Task: estimate the PBEsol on HSE06 bands + spin-orbit coupling result for p-type carriers in 1T-ZrSe2 in P-3m1.
Answer: drift mobility at 300 K (a) 71 cm²/(V s) and drift mobility at 300 K (c) 95 cm²/(V s)

Task: estimate the PBEsol on HSE06 bands + spin-orbit coupling result for p-type carriers in chalcopyrite ZnSiAs2.
Answer: drift mobility at 300 K (a) 570 cm²/(V s) and drift mobility at 300 K (c) 940 cm²/(V s)

Task: estimate the PBEsol on HSE06 bands result for mobile electrons in wurtzite-derived Zn2PN3 (remark: Along at least one direction, the mobility isn't converged).
Answer: drift mobility at 300 K 330 cm²/(V s), weighted mobility at 300 K 65 cm²/(V s), diffusion coefficient at 300 K 8.5 cm²/s, momentum relaxation time at 300 K 65 fs, conductivity mass at 300 K 0.35 m_e and density of states mass of all valleys at 300 K 0.34 m_e

Q: What does PBEsol on HSE06 bands + spin-orbit coupling give for electrons in Mg3CdTe4 in P-43m?
A: The drift mobility at 300 K is 420 cm²/(V s), the weighted mobility at 300 K is 32 cm²/(V s), the diffusion coefficient at 300 K is 11 cm²/s, the momentum relaxation time at 300 K is 45 fs, the acoustic branches share of resistance to nearest 5 percent is 5 and the conductivity mass at 300 K is 0.19 m_e.

Task: estimate the PBEsol on HSE06 bands result for mobile electrons in orthorhombic Al4CO4 in Cmc21.
Answer: drift mobility at 300 K (a) 250 cm²/(V s), drift mobility at 300 K (b) 230 cm²/(V s) and drift mobility at 300 K (c) 210 cm²/(V s)